{"compound": "tetragonal Er-Mo compound ErMo5", "space_group": "P4/mmm", "method": "DFT (PBEsol)", "volume of the unit cell [Å³]": 99.57, "number of atoms in the cell": 6, "volume per atom [Å³]": 16.59}
{"compound": "Mg2HfB4", "space_group": "R-3m", "method": "r2SCAN meta-GGA", "volume of the conventional unit cell (hexagonal axes, 21 atoms) [Å³]": 242.3}
{"compound": "orthorhombic Pb3HfSn2O9 (lead hafnium tin oxide)", "space_group": "Cmmm", "method": "DFT-LDA", "unit cell volume [Å³]": 400.0, "number of formula units Z": 2, "volume per atom [Å³]": 13.33}
{"compound": "Ba3Lu2O7", "space_group": "I4/mmm", "method": "r²SCAN+D3(BJ)-ATM", "unit cell volume (Z = 2) [Å³]": 397.7}
{"compound": "YScIn2N4", "space_group": "P4mm", "method": "LC-ωPBE", "volume of the conventional unit cell [Å³]": 100.0, "number of atoms in the cell": 8, "volume per atom [Å³]": 12.50}
{"compound": "tetragonal Zr2N2S", "space_group": "I4/mmm", "method": "rSCAN", "cell volume V (10 atoms) [Å³]": 205.3}
{"compound": "orthorhombic BiTaO4", "method": "rVV10", "cell volume V (24 atoms) [Å³]": 343.9}
{"compound": "Fe7InAl4", "space_group": "P-3m1", "method": "r2SCAN meta-GGA", "volume of the unit cell (12 atoms) [Å³]": 158.6}
{"compound": "Sn4S5Se3", "space_group": "Pm", "method": "HSE06+D3(BJ)", "unit cell volume [Å³]": 274.5, "number of formula units Z": 1}
{"compound": "monoclinic NaAg4I5 (sodium silver iodide)", "space_group": "C2/m", "method": "DFT (PBE)", "volume of the conventional unit cell (Z = 2) [Å³]": 602.9}
{"compound": "orthorhombic ZrTi3Si4 (zirconium titanium silicide)", "space_group": "Pmmm", "method": "DFT (PBEsol)", "unit cell volume [Å³]": 119.9, "number of formula units Z": 1}
{"compound": "GeSi3", "space_group": "Cmcm", "method": "Tersoff (force field)", "unit-cell volume (16 atoms) [Å³]": 330.3, "volume per atom [Å³]": 20.64}
{"compound": "zinc-blende BP", "space_group": "F-43m", "method": "BLYP", "unit cell volume [Å³]": 97.57, "number of atoms in the cell": 8, "volume per atom [Å³]": 12.20}
{"compound": "triclinic ZnInGaTe2S2", "space_group": "P1", "method": "HSE06 hybrid DFT", "conventional cell volume (7 atoms) [Å³]": 192.5}
{"compound": "Cu3Ga", "space_group": "Pm-3m", "method": "DFT (PBEsol)", "volume of the conventional unit cell [Å³]": 48.04, "number of formula units Z": 1, "volume per atom [Å³]": 12.01}
{"compound": "Sc(SO4)Cl", "space_group": "Pnma", "method": "r²SCAN+rVV10", "cell volume V [Å³]": 435.7, "number of atoms in the cell": 28}